Q: What does PET-OMat-S (machine-learned potential) give for VCu (P4/mmm)?
A: The lowest ω_opt(Γ) (< 0 if imaginary) is 182.8 1/cm.

Q: What does r²SCAN+rVV10 with HSE06 band edges give for Ag(001) on MgGa2O4(001) (spinel structure)?
A: The φBn is 0.926 eV.

Task: estimate the rVV10 result for C18H22As2O4 (P-1).
Answer: atomic volume 9.9 Å³/atom

Q: What does r²SCAN give for GaSnO2F (P4mm)?
A: The atomic volume is 13.7 Å³/atom.

Task: estimate the DD-r²SCANH result for WTeCl4 (P-1).
Answer: theoretical minimum direct energy gap 1.821 eV

Task: estimate the r²SCAN result for Zr2W2C3 (R-3m).
Answer: length of lattice vector a 3.162 Å and c-axis length 30.72 Å

Task: estimate the r²SCAN result for CsRbSn2P2 (Pmc2_1).
Answer: bulk modulus B0 20 GPa

Q: What does r²SCAN+U give for Tl3Cd2VF9 (P-3m1)?
A: The energy above hull (E_hull) is 23 meV atom⁻¹, the density is 7.21 g/cc and the heat of formation with spin-orbit effects included is -2.338 eV/atom.

Task: estimate the r²SCAN+rVV10 result for C16H19NO2S (P-1).
Answer: theoretical lowest direct bandgap 3.59 eV

Task: estimate the r²SCAN result for Sr3Si2B6O16 (P-1) (absolute temperature 600 K).
Answer: lattice thermal conductivity (kL) 2.8 W m⁻¹ K⁻¹, isotopically pure lattice thermal conductivity 2.8 W m⁻¹ K⁻¹, lattice thermal conductivity at a crystallite size of 100 nm 2.4 W m⁻¹ K⁻¹, lattice contribution to the thermal diffusivity 0.87 mm²/s, heat capacity at constant volume (Cv) 3.23 MJ/(m³ K) and heat-capacity-weighted anharmonic phonon linewidth as a percentage of frequency 2.8

Q: What does r²SCAN give for CaAl2 (Imma)?
A: The L* value is 82, the CIELAB a* (+ red, − green) is -2, the colour coordinate b* is -1 and the C* is 3.

Task: estimate the r²SCAN result for CmPN2 (C2/c).
Answer: atomic volume 15.9 Å³/atom